Simulation summary

Formula, Space group, Theory, Volume [Å³ per atom]
CrTaSi, P-62m, DFT-r2SCAN, 13.7
Ag4PdSr, F-43m, DFT-r2SCAN, 20.1